HSE06 hybrid DFT run on HfO₂ (Pca2₁), Hᵢ–F_O complex finished: association energy (positive means attraction) for Fermi level at the host's own trapped hole's level = -0.10 eV, association energy (positive means attraction) for E_F at midgap = -0.10 eV, association energy (positive means attraction) for neutral defects = 3.39 eV
r2SCAN meta-GGA run on ordered Hf₀.₅Zr₀.₅O₂ (Pc), W_Hf–Mg_Hf complex, an ordered alloy (remark: some electrons of Mg_Hf–W_Hf(-5) may be the host's own; Mg_Hf–W_Hf(-5) may not be converged; some electrons of W_Hf(-3) may be the host's own) finished: association energy (positive means attraction) for (Mg_Hf-W_Hf)⁵⁻ formed from Mg_Hf²⁻ + W_Hf³⁻ = -0.66 eV
HSE06 hybrid DFT run on TeZn, N_Te–N_Te complex finished: association energy (positive means attraction) for E_F at midgap = -0.66 eV, association energy (positive means attraction) for E_F at the CBM = -0.66 eV
r2SCAN meta-GGA run on 2H-MoS₂, Va_S–Va_Mo complex finished: association energy (positive means attraction) for (Va_Mo-Va_S)⁰ formed from Va_Mo⁰ + Va_S⁰ = 2.20 eV, association energy (positive means attraction) for (Va_Mo-Va_S)²⁻ formed from Va_Mo⁻ + Va_S⁻ = 2.18 eV
HSE06 hybrid DFT run on monoclinic O₂Zr (P2₁/c), Ti_Zr–Ga_Zr complex (remark: a level of Ga_Zr–Ti_Zr may be missing) finished: association energy (positive means attraction) for E_F at midgap = 0.14 eV, association energy (positive means attraction) for neutral defects = 0.18 eV
HSE06 hybrid DFT run on alpha-Al₂O₃, Si_Al–Si_Al complex finished: association energy (positive means attraction) for (Si_Al-Si_Al)²⁺ formed from Si_Al⁺ + Si_Al⁺ = -0.44 eV, association energy (positive means attraction) for (Si_Al-Si_Al)²⁻ formed from Si_Al⁻ + Si_Al⁻ = 2.05 eV
HSE06 hybrid DFT run on zinc-blende SZn (F4̄3m), Va_Zn–Na_Zn complex (remark: the host may rearrange around Na_Zn–v_Zn(0); Na_Zn–v_Zn can rearrange into a lower defect; the host may rearrange around v_Zn(+1)) finished: association energy (positive means attraction) for (Na_Zn-Va_Zn)⁰ formed from Na_Zn⁻ + Va_Zn⁺ = 1.20 eV
HSE06 hybrid DFT run on cubic O₃Sc₂ (Ia3̄), Mg_Sc–F_O complex (remark: a level of F_O–Mg_Sc(-2) may be missing) finished: association energy (positive means attraction) for (F_O-Mg_Sc)²⁻ formed from F_O⁻ + Mg_Sc⁻ = -0.04 eV